{"compound": "Y6SnSe5", "space_group": "C2/m", "method": "r2SCAN+rVV10", "formation energy from the elements [eV/atom]": -1.9}
{"compound": "Sr4Te3", "space_group": "R-3m", "method": "r²SCAN", "formation energy from the elements [eV/atom]": -1.7}
{"compound": "rhombohedral SnPb3MgS5", "space_group": "R3m", "method": "rev-vdW-DF2", "remark": "doubtful: it includes the strain energy of another functional's geometry", "formation energy from the elements [eV/atom]": -0.8}
{"compound": "tetragonal RbCsTe", "space_group": "P42/mmc", "method": "PBEsol", "formation energy from the elements [eV/atom]": -1.0}
{"compound": "orthorhombic SnSi5C6", "space_group": "C222", "method": "PET-OMAD-S (machine-learned potential)", "formation energy from the elements [eV/atom]": 0.0}
{"compound": "Ti2Mn4Al3", "space_group": "P-3m1", "method": "SCAN", "remark": "doubtful: it includes the strain energy of another functional's geometry", "formation energy from the elements [eV/atom]": -0.3}
{"compound": "trigonal RhLiCs2I6", "space_group": "P-3m1", "method": "r2SCAN+rVV10", "formation energy from the elements [eV/atom]": -1.1}
{"compound": "orthorhombic NaSe", "space_group": "Immm", "method": "mBEEF", "remark": "doubtful: it includes the strain energy of another functional's geometry", "formation energy from the elements [eV/atom]": -0.9, "measured": "NaSe (P-62m): formation enthalpy = -194.2 kJ/mol"}
{"compound": "tetragonal CoRh4", "space_group": "I4/m", "method": "vdW-DF-C09", "remark": "doubtful: it includes the strain energy of another functional's geometry", "formation energy from the elements [eV/atom]": 0.0}
{"compound": "tetragonal RuNb4", "space_group": "I4/m", "method": "optPBE-vdW", "formation energy from the elements [eV/atom]": -0.2}
{"compound": "monoclinic Mo4V3Ta2", "space_group": "C2/m", "method": "r²SCAN", "formation energy from the elements [eV/atom]": -0.1}
{"compound": "LiInSe2", "space_group": "Pna21", "method": "r2SCAN+rVV10", "formation energy from the elements [eV/atom]": -1.0}